DFT results

r²SCAN run on PrGaAl (No. 187) finished: unit cell volume = 70.83 Å³, number of atoms in the cell = 3, volume per atom = 23.61 Å³
AM05 run on Pb2HfOS3 (No. 71) finished: unit cell volume (Z = 2) = 302.9 Å³, volume per atom = 21.64 Å³